crystal	symmetry	case	functional	remark	result
MoSr₃O₆	P2₁/c, #14	Nb substituting for Mo (NbMo)	DD-RSH-CAM	-	transition level above valence band (+1/-1) 2.12 eV; transition level below conduction band (+1/-1) 2.81 eV
Au₂CaO₄	I4₁/a, #88	Y substituting for Ca (YCa)	HSE	further charges may be stable	transition level above valence band (+1/0) 2.91 eV; transition level below conduction band (+1/0) 0.44 eV
VZn₂N₃	Cmc2₁, #36	O substituting for N (O_N), crystallographic site 8b, atomic coordinates (0.15, 0.18, 0.39)	r2SCAN with HSE06 band edges	further charges may be stable	transition level above valence band (+1/0) 2.19 eV; transition level below conduction band (+1/0) 0.16 eV
CdCu₂GeTeS₃	Cm, #8	missing Ge atom (VGe)	HSE	-	transition level above valence band (+2/+1) 0.54 eV; transition level below conduction band (+2/+1) 0.66 eV; transition level above valence band (-1/-2) 0.96 eV; transition level below conduction band (-1/-2) 0.24 eV
CaMgP₂O₇ (calcium magnesium pyrophosphate)	P1̄, #2	Cl substituting for O (ClO), 2i site at (0.37, 0.1, 0.66)	HSE	-	transition level above valence band (+1/-1) 4.53 eV; transition level below conduction band (+1/-1) 2.68 eV
rhombohedral barium titanate	-	Ni interstitial (Niᵢ)	DD-RSH-CAM	further charges may be stable	transition level above valence band (+4/+3) 0.48 eV; transition level below conduction band (+4/+3) 4.74 eV; transition level above valence band (+3/+2) 1.30 eV; transition level below conduction band (+3/+2) 3.93 eV; transition level above valence band (+2/+1) 3.44 eV; transition level below conduction band (+2/+1) 1.78 eV
AsSF	P2₁/m, #11	missing F atom (VF)	DD-RSH-CAM	further charges may be stable	transition level above valence band (+1/0) 1.75 eV; transition level below conduction band (+1/0) 2.49 eV; transition level above valence band (0/-1) 3.04 eV; transition level below conduction band (0/-1) 1.20 eV
Ba2HfSe2S2	I4/mmm	Ba vacancy	r2SCAN+rVV10 with HSE06 band edges	further charges may be stable	transition level above valence band (+4/+3) 0.17 eV; transition level below conduction band (+4/+3) 1.23 eV; transition level above valence band (+3/+2) 0.19 eV; transition level below conduction band (+3/+2) 1.21 eV; transition level above valence band (+2/-2) 0.80 eV; transition level below conduction band (+2/-2) 0.61 eV
Li2CaGeO4	I-42m	Mg on Li's site	HSE	-	transition level above valence band (+1/-1) 5.39 eV; transition level below conduction band (+1/-1) 0.78 eV
Ca11Al14O32	C2	interstitial Ca	r2SCAN with HSE06 band edges	further charges may be stable; Its formation energy is below zero at every Fermi level, so either the crystal takes up this defect in bulk, or a competing phase that would limit it isn't listed	transition level above valence band (+2/+1) 4.27 eV; transition level below conduction band (+2/+1) 0.63 eV; transition level above valence band (+1/0) 4.79 eV; transition level below conduction band (+1/0) 0.11 eV
Ca5(BO3)3F	Cm	F vacancy	r2SCAN with HSE06 band edges	-	transition level above valence band (+1/0) 3.44 eV; transition level below conduction band (+1/0) 2.60 eV; transition level above valence band (0/-1) 5.13 eV; transition level below conduction band (0/-1) 0.92 eV
ordered Hf₀.₅Zr₀.₅O₂	Pc, #7	Al substituting for Hf complexed with Sc substituting for Hf (AlHf–ScHf), chemically ordered alloy	HSE	the host may rearrange around Al_Hf–Sc_Hf(0)	transition level above valence band (0/-2) 1.59 eV; transition level below conduction band (0/-2) 3.99 eV
BaSiP₂O₈	C2/m, #12	Mn substituting for Si (MnSi)	r2SCAN with HSE06 band edges	-	transition level above valence band (0/-1) 3.27 eV; transition level below conduction band (0/-1) 4.12 eV; transition level above valence band (-1/-2) 4.95 eV; transition level below conduction band (-1/-2) 2.45 eV
Mg6TiO8	Fm-3m	N on O's site, site 24e at 0.23 0 0	HSE	-	transition level above valence band (+3/+1) 0.26 eV; transition level below conduction band (+3/+1) 5.20 eV; transition level above valence band (+1/0) 1.22 eV; transition level below conduction band (+1/0) 4.25 eV; transition level above valence band (0/-1) 2.12 eV; transition level below conduction band (0/-1) 3.35 eV
Cd3ZnTe4	P-43m	F on Te's site	r2SCAN+rVV10 with HSE06 band edges	-	transition level above valence band (+1/-1) 1.08 eV; transition level below conduction band (+1/-1) 0.63 eV
Mg3N2	Ia-3	interstitial N	HSE	-	transition level above valence band (+1/0) 1.79 eV; transition level below conduction band (+1/0) 0.97 eV; transition level above valence band (0/-1) 2.31 eV; transition level below conduction band (0/-1) 0.45 eV
orthorhombic GaScSr₂O₅	-	Ni substituting for Sc (NiSc)	r2SCAN with HSE06 band edges	-	transition level above valence band (+1/0) 0.83 eV; transition level below conduction band (+1/0) 3.68 eV; transition level above valence band (0/-1) 2.09 eV; transition level below conduction band (0/-1) 2.41 eV
β-Mo₂NdRbO₈	-	Rb-on-Nd antisite defect (RbNd)	r2SCAN with HSE06 band edges	4f levels left out	transition level above valence band (-1/-2) 2.37 eV; transition level below conduction band (-1/-2) 2.76 eV
bixbyite indium oxide	Ia3̄, #206	W substituting for In (WIn), 24d site (0.28, 0, 0.25)	HSE	-	transition level above valence band (+3/+2) 2.23 eV; transition level below conduction band (+3/+2) 0.36 eV
zincblende aluminum phosphide	-	P-on-Al antisite defect (PAl)	HSE	-	transition level above valence band (+2/+1) 1.27 eV; transition level below conduction band (+2/+1) 1.02 eV; transition level above valence band (+1/0) 1.67 eV; transition level below conduction band (+1/0) 0.62 eV; transition level above valence band (0/-1) 2.29 eV; transition level below conduction band (0/-1) 0.00 eV
Ag3NbS4	P-43m	interstitial H	r2SCAN+rVV10 with HSE06 band edges	-	transition level above valence band (+1/0) 1.27 eV; transition level below conduction band (+1/0) 1.29 eV; transition level above valence band (0/-1) 1.71 eV; transition level below conduction band (0/-1) 0.85 eV
melt-quenched amorphous Si-N-O (40 at.% N and 20 at.% O, balance Si)	-	Cl substituting for N (ClN), site-averaged	HSE	this method failed its lab check in oxides; a learned potential made the glass	transition level above valence band (0/-1) 3.64 eV; transition level below conduction band (0/-1) 1.04 eV; transition level above valence band (+2/0) 1.95 eV; transition level below conduction band (+2/0) 2.74 eV
Hg₂P₂Se₆	C2/c, #15	As substituting for Se (AsSe), 8f (0.13, 0.2, 0.61)	r2SCAN+rVV10 with HSE06 band edges	-	transition level above valence band (+3/+1) 0.31 eV; transition level below conduction band (+3/+1) 1.59 eV; transition level above valence band (+1/0) 0.48 eV; transition level below conduction band (+1/0) 1.42 eV; transition level above valence band (0/-1) 0.61 eV; transition level below conduction band (0/-1) 1.28 eV
Cu2ZnSnSe4	I-42m	Cu vacancy	HSE	-	transition level above valence band (0/-1) 0.05 eV; transition level below conduction band (0/-1) 0.56 eV